iron-silicon-boron metallic glass (66 at.% Fe, 20 at.% Si and 14 at.% B) by r²SCAN (remark: a learned potential made the glass) => lattice vibrational entropy at 300 K 2.95 k_B per atom, E$_{ZPE}$ 49.6 meV atom⁻¹
Ca$_6$SeS$_5$ in C2/m, #12 by r²SCAN => constant-volume heat capacity at 50 K 53 J/(mol K), constant-volume heat capacity at 100 K 166 J/(mol K), constant-volume heat capacity at 200 K 253 J/(mol K), constant-volume heat capacity at 298 K 277 J/(mol K), constant-volume heat capacity at 600 K 294 J/(mol K), constant-volume heat capacity at 1000 K 298 J/(mol K)
manganese tetraboride (MnB4) in Pnnm, #58, (010) surface plane, 8.0 Å thick film by PBEsol+DMFT => Sommerfeld coefficient γ 5.540 mJ/(mol K²)
Sr6Te5Se in C2/m by r2SCAN+rVV10 => entropy of lattice vibrations at 50 K 88 J/(mol K), entropy of lattice vibrations at 100 K 232 J/(mol K), entropy of lattice vibrations at 200 K 420 J/(mol K), entropy of lattice vibrations at 298 K 535 J/(mol K), entropy of lattice vibrations at 600 K 743 J/(mol K), entropy of lattice vibrations at 1000 K 895 J/(mol K)
Zr-Ir-Zn compound ZrIrZn in Cmcm, #63 by r²SCAN => energy above hull (E$_{hull}$) 0.0 meV atom⁻¹, E$_{coh}$ 5.57 eV/atom, N(E$_F$) 0.37 per eV per atom, bare linear specific-heat coefficient γ$_b$ 2.58 mJ/(mol K²), mass per unit volume 11.33 g/cm³, spin-orbit-corrected formation energy per atom -0.804 eV/atom
La-Pt-Sn compound La$_5$Pt$_2$Sn in I4/mcm, #140 by r²SCAN => energy above hull (E$_{hull}$) 10 meV atom⁻¹, E$_{coh}$ 5.23 eV/atom, N(E$_F$) 0.83 per eV per atom, bare linear specific-heat coefficient γ$_b$ 15.60 mJ/(mol K²), mass per unit volume 8.33 g/cm³, spin-orbit-corrected formation energy per atom -0.944 eV/atom
SmAuGe (samarium gold germanide) in P6$_3$mc, #186 by r²SCAN (remark: 4f levels left out) => energy above hull (E$_{hull}$) 0.0 meV atom⁻¹, N(E$_F$) 0.21 per eV per atom, bare linear specific-heat coefficient γ$_b$ 1.53 mJ/(mol K²), mass per unit volume 10.62 g/cm³, spin-orbit-corrected formation energy per atom -0.938 eV/atom
Zr in P63/mmc by r²SCAN => energy above hull (E$_{hull}$) 68 meV atom⁻¹, E$_{coh}$ 5.62 eV/atom, N(E$_F$) 1.46 per eV per atom, bare linear specific-heat coefficient γ$_b$ 3.44 mJ/(mol K²), mass per unit volume 6.42 g/cm³ [lab value: Zr (hcp, P63/mmc): cohesive energy = 146 kcal/mol (heat of sublimation), density = 6.57 g/cm³ (293 K); Zr (α, A3, P63/mmc): Sommerfeld coefficient = 2.77 mJ/(mol K²)]